Simulation summary

At the DFT (PBEsol) level, orthorhombic gallium tantalum bismuth oxide Ga2TaBiO8 (Cmmm) shows a conventional cell volume (Z = 2) of 272.2 Å³.
According to DFT-LDA, TaCuGe2 (P4/mmm) has a conventional cell volume (4 atoms) of 58.51 Å³ and a volume per atom of 14.63 Å³.
At the r2SCAN meta-GGA level, orthorhombic rubidium mercury gold sulfide RbHgAuS2 (Cmme) shows a conventional cell volume (Z = 4) of 560.8 Å³.
At the DFT (PBE) level, orthorhombic intermetallic Ca9Ag (Cmcm) shows a conventional cell volume (40 atoms) of 1565 Å³.
At the r2SCAN meta-GGA level, orthorhombic intermetallic Ca8Mg5Zn (Cmmm) shows a conventional cell volume of 903.6 Å³ and a number of formula units Z of 2.
According to MACE-MPA-0 (machine-learned potential), monoclinic calcium magnesium hydride CaMgH4 (P21/m) has a conventional cell volume of 129.9 Å³ and a number of atoms in the cell of 12.
According to r2SCAN meta-GGA, orthorhombic zirconium niobium tungsten nitride ZrNbW2N2 (Amm2) has a conventional cell volume of 162.4 Å³, a number of formula units Z of 2 and a volume per atom of 13.53 Å³.
According to DFT (PBEsol), tetragonal intermetallic Th8Cd3Cu (P422) has a conventional cell volume of 328.1 Å³ and a number of atoms in the cell of 12.